DFT results

EAM (force field) run on ZrAu3 in P63/mmc finished: volume of the conventional unit cell (8 atoms) = 153.8 Å³, volume per atom = 19.23 Å³
PET-MAD-S 1.6 (machine-learned potential) run on Ti-Ru-Al compound Ti2RuAl5 in Cmmm, orthorhombic finished: volume of the conventional unit cell (16 atoms) = 240.1 Å³
r2SCAN+U run on Mn2Mo3O9F4 in P1, triclinic finished: volume of the conventional unit cell (Z = 1) = 247.0 Å³
HSE06 run on Y2Ir6B in Fm-3m finished: volume of the conventional unit cell = 544.4 Å³, number of formula units Z = 4